Simulation summary

| compound | symmetry | case | theory | remark | result |
|---|---|---|---|---|---|
| Sr2Mg2AgP3 | P63/mmc | - | r²SCAN | - | electron effective mass for density of states calculations 1.239 m_e; minimum directional electron effective mass 0.32 m_e; heaviest principal electron mass 1.16 m_e; splitting between the lowest and next conduction bands at the conduction band minimum 0.16 eV; hole DOS mass 1.054 m_e; hole effective mass in the lightest direction 0.245 m_e |
| tetragonal ordered AuBr$_{0.5}$Cl$_{0.5}$ | I4$_1$md | - | HSE | - | calculated minimum direct band gap 2.28 eV |
| rutile SnO$_2$ | P4$_2$/mnm | under uniaxial strain of +0.5% in the [001] direction | AM05 | - | lowest Γ-point phonon frequency excluding acoustic modes (imaginary reported as negative) 60.10 cm⁻¹ |
| AgO | P42/mmc | - | r²SCAN | - | net spin moment 0.0 Bohr magnetons per atom |
| orthorhombic HfKF$_5$ | Cmce | - | r²SCAN | - | high-frequency dielectric constant 2.23; lowest optical phonon frequency ω$_{opt}$(Γ) 18 cm⁻¹; highest optical phonon frequency for q → 0 including the nonanalytic term 635 cm⁻¹ |
| tetragonal ZnCd$_2$SeTe$_2$ | I$\bar{4}$m2 | - | GGA-PBE | - | calculated bandgap energy 0.6 eV |
| trigonal Fe$_4$BaRaO$_8$ | P312 | - | r²SCAN+U | - | formation energy from the elements -2.1 eV atom⁻¹ |
| rhombohedral ordered Sc$_{0.5}$In$_{0.5}$N | R$\bar{3}$m | - | PBEsol on HSE06 bands with spin–orbit coupling | doubtful | basal-plane hole mobility at 300 K 175.0 cm²/Vs; μ$_h$ (∥ c, 300 K) 79.26 cm²/Vs; hole mobility at 300 K averaged over directions in the strained plane 127.1 cm²/Vs; μ$_p$ normal to the strained plane at 300 K 175.0 cm²/Vs |
| AgMn2Te4 | Fd-3m | - | r²SCAN | - | maximum atomic magnetic moment μ$_{max}$ 3.96 μ_B; saturation magnetisation μ_0M_s 0.42 T; abs(P(E$_F$)) 82 %; ferromagnetic stabilization energy relative to the lowest competing magnetic order 66 meV per magnetic atom |
| orthorhombic CuAgS | Cmcm | - | r²SCAN | - | m$_h$* along the heaviest direction 2.465 m_e; splitting between the top two valence bands at the VBM 0.38 eV; heavier-carrier mean m* 0.67 m_e |
| monoclinic TaOIBr | C2/m | - | r²SCAN+rVV10 | - | V/N 25 Å³ per atom |
| tetragonal Al$_2$InSb$_3$ | I$\bar{4}$m2 | - | GGA-PBEsol | - | directionally averaged hole effective mass (harmonic mean) 0.116 m_e |